{"formula": "rhombohedral MgSiN2", "sg": "R-3m", "xc": "PBEsol", "density [g/cm³]": 3.96, "energy above competing phases [meV/atom]": 214, "measured": "MgSiN2 (Pna21): density = 3.12 g/cm³ (X-ray density, X-ray powder diffraction)"}